Computed values

PBEsol gives orthorhombic YNaSSe in Cmmm a bulk modulus K of 57 GPa.